HISS predicts that HfTe (space group P4/nmm, tetragonal) (under biaxial strain of +3.6% in the (001) plane) has a density of states within about 0.2 eV of the Fermi level of 0.503 states/eV per atom and a mean Fermi velocity of 3.005 10⁵ m/s.